Simulation summary

Crystal; Space group; Functional; Result
Tl2Cu3NpF12; #166; r2SCAN+U+rVV10; magnetic polarization J 0.078 T
CoRhPd; Cmcm; DFT (r2SCAN); "magnetic polarization J 1.00 T; spin polarisation at the Fermi level -55 %"
C4H6CuO5; #31; r2SCAN+rVV10; magnetic polarization J 0.084 T
Ni9CuSb2; P4/mmm; DFT (r2SCAN); "magnetic polarization J 0.12 T; spin polarisation at the Fermi level -50 %"
Zr2MnFe; P4/mmm; DFT (r2SCAN); "magnetic polarization J 0.56 T; spin polarisation at the Fermi level -29 %"
CeAg3Cl8; #166; r2SCAN+rVV10; "magnetic polarization J 0.038 T; spin polarisation at the Fermi level -100 %"
iron tetrafluoride; #88; r2SCAN+U; "magnetic polarization J 0.00 T; energy of the lowest non-ferromagnetic order relative to the ferromagnetic state -17 meV per magnetic atom"
Ce3Hf2ZrP6; C2/m; DFT (r2SCAN); "magnetic polarization J 0.12 T; spin polarisation at the Fermi level 44 %"
FeInCr2O8; C2/m; r2SCAN+U; magnetic polarization J 0.23 T
NbCo10B3; Fm-3m; DFT (r2SCAN); "magnetic polarization J 0.90 T; spin polarisation at the Fermi level -25 %"
KSn2VCl8; #2; r2SCAN+U+rVV10; magnetic polarization J 0.073 T
Ni3FeS4; #215; DFT (r2SCAN); "magnetic polarization J 0.012 T; spin polarisation at the Fermi level 69 %"
Ba2GdCl7; #14; r2SCAN+rVV10; magnetic polarization J 0.29 T
Sr4Ca4Mn5Fe3O24; #1; r2SCAN+U; "magnetic polarization J 0.40 T; spin polarisation at the Fermi level 100 %"
niobium diselenide; #186; r2SCAN+rVV10; "magnetic polarization J 0.15 T; spin polarisation at the Fermi level -65 %"
Co2Cu; #164; DFT (r2SCAN); "magnetic polarization J 1.26 T; spin polarisation at the Fermi level -47 %"